Calculated properties

HSE06 predicts that Pt in an interstitial position (Pt$_{\mathrm{i}}$) in glassy InGaZnO$_4$ (mean value for the sites sampled) (remark: this method failed its lab check; a learned potential made the glass) has an effective correlation energy U_eff at q = +2 of 1.84 eV and an effective correlation energy U_eff at q = +1 of -0.57 eV. r²SCAN predicts that the (010) surface of Y2PdSi2 (C2/m) (ending in Y2PdSi2 over Y2PdSi2) has an E$_{vac}$ − E$_F$ of 3.71 eV. r2SCAN+rVV10 gives cubic Ge(100) with a tetragonal Ni$_3$P(110) overlayer a shortest interatomic distance across the interface of 2.27 Å and an interface dipole potential step ΔV of 0.289 eV. LDA predicts that Ni$_2$CoGa (F$\bar{4}$3m) has a DOS within ~0.2 eV of E$_F$ of 1.495 states/eV per atom, a mean Fermi speed of 1.584 10⁵ m/s, a spin polarization P close to the Fermi level of -62.75 % and a largest local spin magnetic moment μ$_{spin}$ of 1.056 μ_B. r2SCAN+rVV10 predicts that NaCl-type yttrium monosulfide has an E$_{form}$ of -2.31 eV/atom. r²SCAN predicts that Zr$_2$Se (P6$_3$/mmc) has a net spin moment of 0.00 μB per atom. r2SCAN+rVV10 predicts that BSeS (P$\bar{1}$) has an E$_{form}$ of -0.25 eV/atom. r2SCAN+rVV10 predicts that glassy Si$_{29.1}$Li$_{4.3}$B$_{2.5}$O$_{64.1}$ (remark: a learned potential made the glass) has a site-averaged B Born charge of 2.25 e, a site-averaged Li Born charge of 1.06 e, a site-averaged O Born charge of -1.61 e and a site-averaged Si Born charge of 3.21 e. r2SCAN+rVV10 shifted to the HSE06 gap gives Rb$_2$BiScTe$_4$ (P2/m) a long-wavelength index of refraction of 2.95, an electronic contribution to the dielectric constant of 8.72, an index of refraction at 589 nm of 3.88, a static electronic birefringence of 0.436, a Δn at 589 nm of 1.246 and a direct absorption onset at α = 1 μm⁻¹ of 2.16 eV. TM predicts that β-oxygen (R$\bar{3}$m) has a largest local spin magnetic moment μ$_{spin}$ of 0.801 μ_B. HSE06 gives an Al-on-Zn substitution (Al$_{\mathrm{Zn}}$) in HgZnS$_2$ (Cm) (at (0.49, 0, 0.48), Wyckoff 2a) a (0/+1) level relative to the valence band maximum of 1.52 eV and a (0/+1) level's depth below the conduction band minimum of 0.00 eV. r2SCAN+U predicts that Sm$_5$V$_2$O$_{12}$ (C2/m) has an electron DOS mass m$_{de}$ of 7.3 m_e, an effective density of states in the conduction band at 300 K of 4.9e+20 cm^-3, an energy of the next same-spin conduction band above the lowest conduction band of 0.51 eV, an effective hole mass of 11 m_e, a hole DOS effective mass of 9.9 m_e and a valence band effective density of states N$_v$ at 300 K of 7.9e+20 cm^-3. r²SCAN gives CsRbGa$_3$ (I4/mmm) an electron DOS mass m$_{de}$ of 0.37 m_e, an effective density of states in the conduction band at 300 K of 5.6e+18 cm^-3, an energy separation between the two lowest conduction bands of 0.40 eV, an effective hole mass of 0.60 m_e, a hole DOS effective mass of 1.3 m_e and a valence band effective density of states N$_v$ at 300 K of 3.7e+19 cm^-3. HSE06 gives CV$_2$ (P$\bar{3}$m1) (under uniaxial strain of +3% in the [0001] direction, other dimensions fixed) a DOS within ~0.2 eV of E$_F$ of 0.278 states/eV per atom, a mean Fermi speed of 2.574 10⁵ m/s, a total energy per atom referenced to zero strain of 14.23 meV per atom and a uniaxial normal stress (compression negative) of 13.24 GPa. r²SCAN predicts that La$_3$MgC$_4$ (C2/m) has a B$_0$ of 76 GPa. r2SCAN with HSE06's opening gives the amorphous SiO$_2$/largely crystalline HfO$_2$ stack with an Ti–Bi oxide layer, 75% Ti and 25% Bi (remark: a learned potential made the glass) a calculated slab band gap of 4.276 eV. r²SCAN predicts that C on O's site next to interstitial H in α-quartz SiO2 (P3221) has a binding energy for C$_{\mathrm{O}}^{×}$ + H$_{\mathrm{i}}^{•}$ -> (C$_{\mathrm{O}}$–H$_{\mathrm{i}}$)$^{•}$ (isolated defects minus complex) of 1.04 eV, a binding energy for C$_{\mathrm{O}}$′ + H$_{\mathrm{i}}^{•}$ -> (C$_{\mathrm{O}}$–H$_{\mathrm{i}}$)$^{×}$ (isolated defects minus complex) of 4.52 eV and a binding energy for C$_{\mathrm{O}}^{×}$ + H$_{\mathrm{i}}$′ -> (C$_{\mathrm{O}}$–H$_{\mathrm{i}}$)′ (isolated defects minus complex) of 4.37 eV. r2SCAN with HSE06 band edges gives a F-on-O substitution (F$_{\mathrm{O}}$) in double perovskite Sr$_2$SmSbO$_6$ (Wyckoff site 4e at 0.18, 0.03, 0.27, growth conditions giving the lowest defect formation energy) a defect formation energy of the +1 charge state for E$_F$ at the valence band edge of -2.18 eV, a defect formation energy of the 0 charge state for E$_F$ at the valence band edge of 2.30 eV and a defect formation energy of the -1 charge state for E$_F$ at the valence band edge of 6.17 eV. r²SCAN predicts that Sr2Ga2Al3 (C2/m) has a plasma energy of 3.70 eV, a square root of the mean-square Fermi velocity of 5.69 ×10⁵ m/s, a figure of merit ρ$_{0λ}$ of 22.0 ×10⁻¹⁶ Ω m², an ω$_p$,min of 2.93 eV, a max. plasma freq. of 4.26 eV and a figure of merit ρλ along the optimal transport axis of 17.4 ×10⁻¹⁶ Ω m². r2SCAN+rVV10 predicts that CaAgSbTe3 (P21/m) has an average Bader charge of Ag of 0.03 e, an average Bader charge of Ca of 1.48 e, an average Bader charge of Sb of 0.71 e and an average Bader charge of Te of -0.74 e. r²SCAN gives Cu2ZrTe2Se (C2/m) a K/μ of 1.96, a longitudinal wave speed c$_L$ of 3.50 km/s, a sound velocity v$_T$ (shear mode) of 1.93 km/s, a Debye sound velocity v$_D$ of 2.15 km/s, a Debye characteristic temperature of 221 K and a minimum lattice thermal conductivity κ$_{min}$ of 0.49 W m⁻¹ K⁻¹. r²SCAN predicts that Zr$_2$TiNb (P4/mmm) (remark: The state that began with all its spins parallel has moments of quite other sizes, and lies 71 meV per spin above this order in r2SCAN, which is far less than in the model. So its spins don't follow the model, and none of these values can be relied on) has a T$_{MF}$ of 968 K, a magnon bandwidth W of 279 meV and a max. magnon speed of 65 km/s. r²SCAN gives SrPdSnGe2 (I4mm) a plasma energy of 5.44 eV, a square root of the mean-square Fermi velocity of 8.76 ×10⁵ m/s, a figure of merit ρ$_{0λ}$ of 15.3 ×10⁻¹⁶ Ω m², an ω$_p$,min of 4.37 eV, a max. plasma freq. of 5.90 eV and a figure of merit ρλ along the optimal transport axis of 13.6 ×10⁻¹⁶ Ω m². PBEsol predicts that SrY2Se4 (Fd-3m) has a wavenumber of the lowest-lying optical phonon at the Brillouin zone centre (negative if imaginary) of 43.45 cm-1, an average ε$_∞$ of 5.703, a long-wavelength refractive index n$_∞$ averaged over polarisation directions of 2.388 and a signed birefringence (n$_ε$ − n$_ω$) of 0.000.